Simulation summary

When DyFe2Si2 [I4/mmm] is calculated with r2SCAN, the Dy 5d orbital occupancy per atom is 2.4, the occupied Dy 5d band centre relative to EF is -2.91 eV, the Fe 3d orbital occupancy per atom is 6.8, the occupied Fe 3d band centre relative to EF is -2.77 eV, the Si 3p orbital occupancy per atom is 3.1 and the occupied Si 3p band centre relative to EF is -3.48 eV.
We ran r2SCAN on Al2ZnCu4Ti [I41/amd] and found that its Al 3p orbital occupancy per atom is 3.0 and its occupied Al 3p band centre relative to EF is -3.72 eV.
When In2NbCl6 [P21/c] is calculated with r2SCAN+rVV10, the In 5s orbital occupancy per atom is 1.9, the occupied In 5s band center relative to the valence band maximum is -3.00 eV, the In 5p orbital occupancy per atom is 0.7, the Nb 4d orbital occupancy per atom is 3.5, the Cl 3p orbital occupancy per atom is 5.3 and the occupied Cl 3p band center relative to the valence band maximum is -4.01 eV.
We ran r2SCAN on La3ZrP5 [P63/mcm] and found that its La 5d orbital occupancy per atom is 2.0, its La 4f orbital occupancy per atom is 0.2, its occupied La 4f band centre relative to EF is -1.50 eV, its Zr 4d orbital occupancy per atom is 2.9, its P 3p orbital occupancy per atom is 3.7 and its occupied P 3p band centre relative to EF is -2.23 eV.
When CdRbB3O6 [C2/c] is calculated with r2SCAN, the O 2p orbital occupancy per atom is 5.0 and the occupied O 2p band center relative to the valence band maximum is -2.87 eV.
When NpTh2BaN5 [Immm] is calculated with r2SCAN, the Np 6d orbital occupancy per atom is 1.7, the occupied Np 6d band center relative to the valence band maximum is -4.11 eV, the Np 5f orbital occupancy per atom is 3.8, the occupied Np 5f band center relative to the valence band maximum is -2.02 eV, the N 2p orbital occupancy per atom is 3.9 and the occupied N 2p band center relative to the valence band maximum is -2.98 eV.
When SnFe6La12 [Im-3] is calculated with r2SCAN, the Sn 5s orbital occupancy per atom is 1.4, the occupied Sn 5s band centre relative to EF is -7.15 eV, the Sn 5p orbital occupancy per atom is 3.0 and the occupied Sn 5p band centre relative to EF is -1.79 eV.
When CsCuS2O8 [P-1] is calculated with r2SCAN, the Cs 5p orbital occupancy per atom is 6.0, the occupied Cs 5p band center relative to the valence band maximum is -5.41 eV, the Cu 3d orbital occupancy per atom is 9.1, the occupied Cu 3d band center relative to the valence band maximum is -2.33 eV, the S 3p orbital occupancy per atom is 1.2 and the occupied S 3p band center relative to the valence band maximum is -5.92 eV.